Calculated properties

Task: estimate the LDA+U result for cubic perovskite SrFeO3.
Answer: cell volume V 54.50 Å³, number of atoms in the cell 5 and volume per atom 10.90 Å³

Q: What does r²SCAN give for Mn4GeS8 (space group F222, orthorhombic)?
A: The conventional cell volume is 1049 Å³ and the number of formula units Z is 4.

Q: What does r²SCAN give for Ca3Y3ScMg22 (space group R3m)?
A: The cell volume (hexagonal axes) is 2246 Å³ and the number of atoms in the cell is 87.

Task: estimate the HISS result for ScRhAu2 (space group P4/mmm, tetragonal).
Answer: unit cell volume (4 atoms) 65.71 Å³

Q: What does PBEsol give for MnCoNi6 (space group P4/mmm)?
A: The volume of the unit cell (Z = 1) is 85.17 Å³.

Task: estimate the PBE result for ordered BaZr0.5Hf0.5O3 (space group P4/mmm, tetragonal).
Answer: cell volume (10 atoms) 149.9 Å³

Q: What does r²SCAN give for BaTl2O4 (space group Cmcm, orthorhombic)?
A: The cell volume V (Z = 4) is 441.8 Å³ and the volume per atom is 15.78 Å³.

Task: estimate the r²SCAN+rVV10 result for AgMo6S8 Chevrel phase.
Answer: unit-cell volume (hexagonal axes) 808.6 Å³ and number of atoms in the cell 45